Calculated properties

the (001) monoclinic BaSnS$_{2}$ surface in P2$_{1}$/c (S-terminated, with Sn beneath, from the bulk band edges) was studied in HSE06, where its surface ionization potential equals 4.6 eV.
Within r²SCAN, the (001) monoclinic Al$_{4}$GeO$_{8}$ surface in C2/m (O-terminated, with Al beneath, from the bulk band edges) is found to have a surface ionization potential of 8.4 eV.
Within r2SCAN+rVV10, the (010) orthorhombic ordered GeTe$_{0.8}$S$_{0.2}$ surface in Imm2 (GeTe-terminated, with GeTe beneath, from the bulk band edges) is found to have a surface ionization potential of 4.4 eV.
the (20$\bar{1}$) monoclinic In$_{2}$F$_{3}$ surface in C2/m (F-terminated, with In beneath, from the bulk band edges) was studied in r²SCAN, where its surface ionization potential equals 5.0 eV.
A (100) slab of CaSnN2 (calcium tin nitride) in No. 33 was studied in r²SCAN, where its surface ionization potential equals 3.9 eV.
the (110) monoclinic CsPdBr$_{3}$ surface in C2/c (12.7 Å film) was studied in HSE06, where its surface ionization potential equals 6.1 eV.
Within HSE06, the (010) triclinic Ag$_{2}$PdIrF$_{8}$ surface in P$\bar{1}$ (Ag-terminated, with F beneath, from the bulk band edges) is found to have a surface ionization potential of 7.5 eV.
the (100) tetragonal germanium ditelluride surface in I$\bar{4}$2d (terminated by a half layer of Ge, with 2 Te beneath, from the bulk band edges) was studied in HSE06, where its surface ionization potential equals 5.1 eV.
Within r2SCAN+U, the (010) monoclinic CaLa$_{2}$MoO$_{6}$ surface in P2$_{1}$/c (O-terminated, with O and LaO beneath, from the bulk band edges) is found to have a surface ionization potential of 4.2 eV.
Within HSE06, the (001) surface of ScAlO3 perovskite in Pnma (ending in O over 2 O and Sc, from the bulk band edges) is found to have a surface ionization potential of 7.3 eV.
the (010) orthorhombic LuCuO$_{2}$ surface in Pnma was studied in r²SCAN, where its surface ionization potential equals 4.9 eV.
The (21-34) surface of SrCaO2 in R-3m (ending in SrCaO2 over SrCaO2, from the bulk band edges) was studied in HSE06, where its surface ionization potential equals 4.7 eV.